First-principles data

r2SCAN+rVV10 gives ordered Cs0.5Rb0.5YS2 [P-6m2] a minimum yttrium–sulfur bond distance d_min of 2.76 Å, a minimum rubidium–sulfur bond distance d_min of 3.30 Å and a minimum cesium–sulfur bond distance d_min of 3.45 Å.
r2SCAN predicts that Au3Th2Zn [Imm2] has a minimum gold–zinc bond distance d_min of 2.60 Å, a shortest Au–Au bond length of 2.81 Å and a minimum thorium–gold bond distance d_min of 3.14 Å.
r2SCAN+U gives Bi2MgMnO6 [R3] a minimum manganese–oxygen bond distance d_min of 1.90 Å, a minimum magnesium–oxygen bond distance d_min of 2.01 Å and a minimum bismuth–oxygen bond distance d_min of 2.31 Å.
r2SCAN gives Ag9Au2Sb [P4/mmm] a minimum silver–gold bond distance d_min of 2.89 Å, a shortest Ag–Ag bond length of 2.90 Å and a minimum silver–antimony bond distance d_min of 2.95 Å.
r2SCAN gives AsLa2O2PRh2 [P4mm] a minimum rhodium–phosphorus bond distance d_min of 2.33 Å, a minimum lanthanum–oxygen bond distance d_min of 2.37 Å and a minimum rhodium–arsenic bond distance d_min of 2.46 Å.
r2SCAN+rVV10 gives Na2Bi8Se13 [C2/m] a minimum bismuth–selenium bond distance d_min of 2.71 Å and a minimum sodium–selenium bond distance d_min of 3.03 Å.
r2SCAN predicts that LaOS [Cmce] has a shortest S–S bond length of 2.10 Å and a minimum lanthanum–oxygen bond distance d_min of 2.39 Å.
r2SCAN gives LiPd2Sc [P4/mmm] a minimum lithium–palladium bond distance d_min of 2.70 Å and a minimum scandium–palladium bond distance d_min of 2.77 Å.
r2SCAN predicts that Sr2Mn2OSe2F2 [I4/mmm] has a minimum manganese–oxygen bond distance d_min of 2.06 Å, a minimum strontium–fluorine bond distance d_min of 2.49 Å and a minimum manganese–selenium bond distance d_min of 2.80 Å.
r2SCAN gives tetragonal zirconium(IV) fluoride a minimum zirconium–fluorine bond distance d_min of 2.04 Å.
r2SCAN gives Ga3RuSc3 [C2/m] a minimum ruthenium–gallium bond distance d_min of 2.45 Å, a shortest Ga–Ga bond length of 2.59 Å, a minimum scandium–ruthenium bond distance d_min of 2.72 Å and a minimum scandium–gallium bond distance d_min of 2.83 Å.
r2SCAN+rVV10 predicts that KNaTeCl6 [P312] has a minimum tellurium–chlorine bond distance d_min of 2.56 Å, a minimum sodium–chlorine bond distance d_min of 2.76 Å and a minimum potassium–chlorine bond distance d_min of 3.09 Å.
r2SCAN predicts that FeMgP [P4/nmm] has a minimum iron–phosphorus bond distance d_min of 2.45 Å and a minimum magnesium–phosphorus bond distance d_min of 2.61 Å.
r2SCAN gives AlAu2Y [P63/mmc] a minimum gold–aluminum bond distance d_min of 2.71 Å and a minimum yttrium–gold bond distance d_min of 3.01 Å.
r2SCAN+rVV10 gives GeInNaS3 [P21/m] a minimum germanium–sulfur bond distance d_min of 2.39 Å, a minimum indium–sulfur bond distance d_min of 2.62 Å and a minimum sodium–sulfur bond distance d_min of 2.82 Å.
r2SCAN predicts that BaF8TiTl2 [P2/m] has a minimum titanium–fluorine bond distance d_min of 1.84 Å, a minimum thallium–fluorine bond distance d_min of 2.62 Å and a minimum barium–fluorine bond distance d_min of 2.63 Å.
r2SCAN predicts that Ga5Al4 [I4/mmm] has a minimum gallium–aluminum bond distance d_min of 2.83 Å.
r2SCAN+rVV10 gives AlCsP2S4Se3 [C2] a minimum phosphorus–sulfur bond distance d_min of 2.02 Å, a minimum phosphorus–selenium bond distance d_min of 2.19 Å, a minimum aluminum–sulfur bond distance d_min of 2.44 Å and a minimum cesium–sulfur bond distance d_min of 3.60 Å.
r2SCAN gives Ba7Ag2Au2 [Imm2] a minimum barium–silver bond distance d_min of 3.37 Å and a minimum barium–gold bond distance d_min of 3.38 Å.
r2SCAN+rVV10 gives Ag2Se4W [I-42m] a minimum tungsten–selenium bond distance d_min of 2.37 Å and a minimum silver–selenium bond distance d_min of 2.60 Å.
r2SCAN gives AgCa2LaS4 [P2/m] a minimum calcium–sulfur bond distance d_min of 2.81 Å, a minimum lanthanum–sulfur bond distance d_min of 2.86 Å and a minimum silver–sulfur bond distance d_min of 2.88 Å.
r2SCAN gives Y2RhAu [P4/mmm] a minimum yttrium–gold bond distance d_min of 3.03 Å and a minimum yttrium–rhodium bond distance d_min of 3.03 Å.
r2SCAN+rVV10 predicts that As2BaInTl [C2/m] has a minimum indium–arsenic bond distance d_min of 2.69 Å, a minimum thallium–arsenic bond distance d_min of 2.95 Å and a minimum barium–arsenic bond distance d_min of 3.31 Å.
r2SCAN predicts that BeO7Si2Sr2 [P-421m] has a minimum silicon–oxygen bond distance d_min of 1.60 Å, a minimum beryllium–oxygen bond distance d_min of 1.68 Å and a minimum strontium–oxygen bond distance d_min of 2.44 Å.
r2SCAN predicts that Rb2Li14Hf3O14 [Immm] has a minimum lithium–oxygen bond distance d_min of 1.89 Å, a minimum hafnium–oxygen bond distance d_min of 2.03 Å and a minimum rubidium–oxygen bond distance d_min of 3.03 Å.
r2SCAN predicts that Ba2Ga3Sn [Fmmm] has a shortest Ga–Ga bond length of 2.48 Å, a minimum gallium–tin bond distance d_min of 2.71 Å and a minimum barium–tin bond distance d_min of 3.62 Å.
r2SCAN+rVV10 gives Ag7SbTe6 [R3] a minimum silver–tellurium bond distance d_min of 2.79 Å, a shortest Ag–Ag bond length of 2.82 Å and a minimum antimony–tellurium bond distance d_min of 3.04 Å.
r2SCAN gives AlLaPd2 [P63/mmc] a minimum palladium–aluminum bond distance d_min of 2.62 Å and a minimum lanthanum–palladium bond distance d_min of 3.10 Å.
r2SCAN gives sodium yttrium borohydride [Cmcm] a minimum boron–hydrogen bond distance d_min of 1.20 Å, a minimum sodium–hydrogen bond distance d_min of 2.27 Å and a minimum yttrium–hydrogen bond distance d_min of 2.29 Å.
r2SCAN gives CaLa3Ru [P1] a minimum lanthanum–ruthenium bond distance d_min of 2.67 Å, a minimum calcium–ruthenium bond distance d_min of 2.98 Å and a minimum calcium–lanthanum bond distance d_min of 3.87 Å.
r2SCAN predicts that GaMnSc [Imma] has a shortest Mn–Mn bond length of 2.58 Å, a minimum manganese–gallium bond distance d_min of 2.63 Å and a minimum scandium–manganese bond distance d_min of 3.05 Å.
r2SCAN+rVV10 predicts that C13H10ClNO3S [P-1] has a minimum hydrogen–nitrogen bond distance d_min of 1.02 Å, a minimum carbon–hydrogen bond distance d_min of 1.08 Å, a minimum carbon–oxygen bond distance d_min of 1.21 Å, a shortest C–C bond length of 1.39 Å, a minimum oxygen–sulfur bond distance d_min of 1.43 Å and a minimum carbon–chlorine bond distance d_min of 1.73 Å.